{"formula": "YPt₃(100)/VRh₃(100) interface", "xc": "r2SCAN+rVV10", "work of separation W_sep [J m-2]": 5.22, "closest atomic contact across the interface [Å]": 2.61, "V_CPD [eV]": 0.07}
{"formula": "Pd₄S(100)/NbAu₂(11-20) interface", "xc": "r2SCAN+rVV10", "work of separation W_sep [J m-2]": 3.88, "closest atomic contact across the interface [Å]": 2.56, "V_CPD [eV]": -0.14}
{"formula": "PtCoO₂(01-12)/Cr₂AlC(10-10) interface", "xc": "r2SCAN+rVV10", "work of separation W_sep [J m-2]": 2.49, "closest atomic contact across the interface [Å]": 1.91, "V_CPD [eV]": 0.56}
{"formula": "triclinic HfZrO₄(001) [baddeleyite (001)]/BaF₂(111) interface", "xc": "r2SCAN+rVV10", "work of separation W_sep [J m-2]": 1.05, "closest atomic contact across the interface [Å]": 2.16, "interface dipole [eV]": 1.76}
{"formula": "BL Mg₂Ga₂Se₅", "xc": "r2SCAN+rVV10", "remark": "this method failed a lab check: work of separation", "ideal work of separation [J m-2]": 0.255}
{"formula": "Zr₂Si(101)/Pb(100) interface", "xc": "r2SCAN+rVV10", "work of separation W_sep [J m-2]": 2.06, "closest atomic contact across the interface [Å]": 2.77, "V_CPD [eV]": -0.479}
{"formula": "Mo(110) deposited on Ta-ended TaN(10−12) (tungsten carbide type)", "xc": "r2SCAN+rVV10", "work of separation W_sep [J m-2]": 4.57, "W_adh (upper limit 2 × metal surface energy) [J m-2]": 4.57, "contact angle [degrees]": 69, "interfacial distance [Å]": 2.08}
{"formula": "SrZnO₂(001)/FeAs₂(010) interface", "xc": "r2SCAN+rVV10", "work of separation W_sep [J m-2]": 1.06, "closest atomic contact across the interface [Å]": 1.84, "interface dipole [eV]": -1.65}